Calculated properties

Q: What does r²SCAN+rVV10 shifted to the HSE06 gap give for triclinic C<sub>9</sub>H<sub>5</sub>O<sub>5</sub>Re (space group P-1)?
A: The onset of direct absorption at 1 per μm is 4.35 eV, the calculated onset above band gap is 0.05 eV, the onset of direct absorption at 10 per μm is 4.38 eV, the direct absorption at 589 nm is 0.00 per μm and the efficiency of an ideal solar cell 0.5 μm thick by direct absorption is 0.0 %.

Task: estimate the r²SCAN+rVV10 result for monoclinic SbAsSe<sub>3</sub> (space group P2<sub>1</sub>/m).
Answer: bulk over shear modulus 2.17, longitudinal sound speed 2.65 km/s, transverse sound speed 1.42 km/s, mean sound speed 1.58 km/s, Debye temperature 159 K and minimum lattice thermal conductivity 0.35 W/(m K)

Task: estimate the DFT (r2SCAN) result for orthorhombic ZnPtTi (space group Cmcm).
Answer: plasma frequency 3.26 eV, rms Fermi velocity 3.72 ×10⁵ m/s, resistivity times mean free path 19.1 ×10⁻¹⁶ Ω m², lowest plasma frequency 3.04 eV, highest plasma frequency 3.44 eV and resistivity times mean free path along best axis 16.5 ×10⁻¹⁶ Ω m²

Q: What does r²SCAN+rVV10 give for trigonal Ta<sub>2</sub>C(01-11)/cubic NbO(100)?
A: The work of separation is 4.32 J/m², the shortest distance across is 2.25 Å and the contact potential is 1.09 eV.